Computed values

MnP4O12 (P21/c)
functional: r2SCAN+U
volume of the unit cell: 407.7 Å³
number of formula units Z: 2

LiRhSe2 (R3m)
functional: r2SCAN meta-GGA
unit cell volume (hexagonal axes): 237.4 Å³
number of formula units Z: 3

Mo2RhAl9 (P312)
functional: PET-MAD-S 1.6 (machine-learned potential)
cell volume V (Z = 1): 179.7 Å³

Mo3SiO8 (P3m1)
functional: r2SCAN meta-GGA
unit cell volume: 117.8 Å³
number of atoms in the cell: 12

Na4Y2ScInS8 (C2/m)
functional: r2SCAN meta-GGA
conventional cell volume: 690.4 Å³
number of formula units Z: 2

MnFe4B2P (I4/mcm)
functional: r2SCAN meta-GGA
unit cell volume: 312.0 Å³
number of atoms in the cell: 32

ZrSnO4 (P-421m)
functional: HSE06 hybrid DFT
conventional cell volume: 148.9 Å³
number of atoms in the cell: 12

gray tin (tin)
functional: PET-OMat-S (machine-learned potential)
cell volume V: 294.6 Å³
number of atoms in the cell: 8

BaPbTeO6 (P6322)
functional: r2SCAN meta-GGA
cell volume V (Z = 2): 299.3 Å³

Be3ScO3F3 (R3)
functional: HSE06 hybrid DFT
volume of the unit cell (hexagonal axes): 279.6 Å³
number of formula units Z: 3

LiZn3 (P63/mmc)
functional: r2SCAN+SOC
unit-cell volume (8 atoms): 110.1 Å³
volume per atom: 13.77 Å³

WNi3Zn2 (P4/mmm)
functional: rev-vdW-DF2
unit cell volume: 73.63 Å³
number of formula units Z: 1